Simulation summary

HSE06 predicts that ErPdSb (F-43m) has an undoped Seebeck coefficient at 300 K of 285 uV/K, an undoped Seebeck coefficient at 600 K of 133 uV/K and an undoped Seebeck coefficient at 900 K of 81 uV/K. r2SCAN+SOC predicts that rhombohedral Al8C3N4 (R-3m, no. 166) (remark: The undoped crystal's own electrons and holes change the coefficient by 10 μV/K or more up to 10²¹ per cm³ at 300 K, up to 10²¹ at 600 K and up to 10²¹ at 900 K, and the second set's often at heavier doping and lower temperature too. Those values, of which some even have their sign reversed, hang on the overlap, and on giving electrons and holes the same relaxation time. r2SCAN can close a real gap. HSE06 gives these bands no gap) has an undoped Seebeck coefficient at 300 K of 0 uV/K, an undoped Seebeck coefficient at 600 K of -1 uV/K and an undoped Seebeck coefficient at 900 K of -3 uV/K. r2SCAN+SOC predicts that monoclinic Ba2MgGa2P4 (C2/m, no. 12) (remark: The undoped crystal's own electrons and holes change the coefficient by 10 μV/K or more up to 10¹⁹ per cm³ at 600 K and up to 10²⁰ at 900 K, and the second set's often at heavier doping and lower temperature too. Those values, of which some even have their sign reversed, hang on the gap, and on giving electrons and holes the same relaxation time. r2SCAN usually makes a gap too narrow. HSE06 gives these bands a gap of 0.91 eV) has a Seebeck coefficient S of the undoped material in its most conductive direction at 300 K of 570 uV/K, a Seebeck coefficient S of the undoped material in its most conductive direction at 600 K of -600 uV/K, a Seebeck coefficient S of the undoped material in its most conductive direction at 900 K of -425 uV/K, an intrinsic Seebeck coefficient along the second most conductive axis at 300 K of -1019 uV/K, an intrinsic Seebeck coefficient along the second most conductive axis at 600 K of 478 uV/K and an intrinsic Seebeck coefficient along the second most conductive axis at 900 K of 391 uV/K. r2SCAN+SOC gives tetragonal Ca4In2N (I41/amd, no. 141) (remark: The undoped crystal's own electrons and holes change the coefficient by 10 μV/K or more up to 10²⁰ per cm³ at 300 K, up to 10²¹ at 600 K and up to 10²¹ at 900 K, and the second set's often at heavier doping and lower temperature too. Those values hang on the overlap, and on giving electrons and holes the same relaxation time. r2SCAN can close a real gap. HSE06 gives these bands no gap) an undoped Seebeck coefficient at 300 K of 12 uV/K, an undoped Seebeck coefficient at 600 K of 22 uV/K and an undoped Seebeck coefficient at 900 K of 30 uV/K. HSE06+SOC predicts that Sr5Si3 (I4/mcm) has an undoped Seebeck coefficient at 300 K of 41 uV/K, an undoped Seebeck coefficient at 600 K of 24 uV/K and an undoped Seebeck coefficient at 900 K of 1 uV/K. r2SCAN+SOC predicts that BiInSe2 (R3m) (remark: The undoped crystal's own electrons and holes change the coefficient by 10 μV/K or more up to 10¹⁸ per cm³ at 300 K, up to 10¹⁹ at 600 K and up to 10²⁰ at 900 K, and the second set's often at heavier doping and lower temperature too. Those values hang on the gap, and on giving electrons and holes the same relaxation time. r2SCAN usually makes a gap too narrow. HSE06 gives these bands a gap of 0.20 eV) has a Sa (undoped, 300 K) of -26 uV/K, a Sa (undoped, 600 K) of -9 uV/K, a Sa (undoped, 900 K) of 7 uV/K, a Sc (undoped, 300 K) of 122 uV/K, a Sc (undoped, 600 K) of 127 uV/K and a Sc (undoped, 900 K) of 86 uV/K. r2SCAN+SOC gives hexagonal SnNb3S6 (P63/mcm, no. 193) (remark: The undoped crystal's own electrons and holes change the coefficient by 10 μV/K or more up to 10²¹ per cm³ at 300 K, up to 10²¹ at 600 K and up to 10²¹ at 900 K, and the second set's often at heavier doping and lower temperature too. Those values hang on the overlap, and on giving electrons and holes the same relaxation time. r2SCAN can close a real gap. HSE06 gives these bands no gap) an undoped Seebeck coefficient at 300 K of 14 uV/K, an undoped Seebeck coefficient at 600 K of 28 uV/K and an undoped Seebeck coefficient at 900 K of 40 uV/K. r2SCAN+SOC predicts that tetragonal Sc2Rh5GeB2 (P4/mbm, no. 127) (remark: The undoped crystal's own electrons and holes change the coefficient by 10 μV/K or more up to 10²¹ per cm³ at 300 K, up to 10²¹ at 600 K and up to 10²¹ at 900 K, and the second set's often at heavier doping and lower temperature too. Those values, of which some even have their sign reversed, hang on the overlap, and on giving electrons and holes the same relaxation time. r2SCAN can close a real gap. HSE06 gives these bands no gap) has a Sa (undoped, 300 K) of -11 uV/K, a Sa (undoped, 600 K) of -25 uV/K, a Sa (undoped, 900 K) of -38 uV/K, a Sc (undoped, 300 K) of -13 uV/K, a Sc (undoped, 600 K) of -24 uV/K and a Sc (undoped, 900 K) of -33 uV/K.